First-principles data

Task: estimate the DFT-r2SCAN result for Pt2Sn (Pnma, no. 62).
Answer: conventional cell volume 209.4 Å³ and number of formula units Z 4

Q: What does DFT-PBEsol give for NiCu2Al (P4/mmm, no. 123)?
A: The conventional cell volume (Z = 1) is 46.17 Å³ and the volume per atom is 11.54 Å³.

Task: estimate the DFT-r2SCAN result for ScTa3N6 (Ibca, no. 73).
Answer: conventional cell volume (Z = 8) 940.0 Å³

Q: What does DFT-PBEsol give for InB2Al3P6 (Cm, no. 8)?
A: The conventional cell volume is 426.2 Å³ and the number of atoms in the cell is 24.